Computed values

Crystal & Space group & Functional & Largest coupling of a longitudinal thickness vibration [%] & Largest longitudinal piezoelectric strain coefficient [pC/N] & Largest longitudinal piezoelectric stress coefficient [C/m²] & Largest transverse coefficient e31,f of a clamped film [C/m²] & Largest longitudinal piezoelectric voltage coefficient [mV m/N] & Largest harvesting figure e31,f²/ε [GPa] \\
\hline
Mg$_{4}$CdS$_{5}$ & #119 & DFT (r2SCAN) & 2.0 & 5.8 & 0.35 & 0.32 & 92.3 & 1.7 \\